Simulation summary

| formula | method | remark | theoretical VBM-to-CBM gap of the slab [eV] |
|---|---|---|---|
| amorphous SiO2/largely crystalline HfO2 stack with an Ta–Dy oxide layer, 75% Ta and 25% Dy | r²SCAN with HSE06's opening | a learned potential made the glass; 4f levels left out | 4.786 |